niobium disulfide in P-6m2, No. 187 by GFN1-xTB (tight binding) (remark: doubtful: it relaxed to a cell whose proportions differ from the given one's by over 8%) -> unit cell volume (12 atoms) 188.9 Å³